With r²SCAN, we obtain for tetragonal Sc5Ag4Au [No. 123] an interband ε2 (0.5 eV) of 70, an interband ε2 (0.75 eV) of 18, an interband ε2 (1 eV) of 7.7, an interband ε2 (1.25 eV) of 7.1, an interband ε2 (1.5 eV) of 7.0 and an interband ε2 (2 eV) of 5.5.
Calculations on orthorhombic Zr3RhC [No. 63] with r²SCAN yield an interband ε2 (0.5 eV) of 70, an interband ε2 (0.75 eV) of 43, an interband ε2 (1 eV) of 37, an interband ε2 (1.25 eV) of 33, an interband ε2 (1.5 eV) of 27 and an interband ε2 (2 eV) of 19.
With r²SCAN, we obtain for Ce2CrIrP2O2 [P-4m2] an interband ε2 (0.5 eV) of 23, an interband ε2 (0.75 eV) of 30, an interband ε2 (1 eV) of 19, an interband ε2 (1.25 eV) of 12, an interband ε2 (1.5 eV) of 12 and an interband ε2 (2 eV) of 9.3.
Calculations on NiGa [P6/mmm] with r²SCAN yield an interband ε2 (3 eV) of 9.7 and an interband ε2 (5 eV) of 11.
With r2SCAN+rVV10, we obtain for rhombohedral NiSnBi [No. 166] an interband ε2 (3 eV) of 14 and an interband ε2 (5 eV) of 7.6.
With r²SCAN, we obtain for SrPtGa2 [Cmcm] an interband ε2 (3 eV) of 8.9 and an interband ε2 (5 eV) of 5.5.
Calculations on tetragonal YbZnGaAl2 [No. 107] with r²SCAN yield an interband ε2 (3 eV) of 22 and an interband ε2 (5 eV) of 5.8.
With r²SCAN, we obtain for orthorhombic Sr6PdAg5 [No. 65] an interband ε2 (0.5 eV) of 5.2, an interband ε2 (0.75 eV) of 1.6, an interband ε2 (1 eV) of 1.4, an interband ε2 (1.25 eV) of 3.1, an interband ε2 (1.5 eV) of 6.6 and an interband ε2 (2 eV) of 12.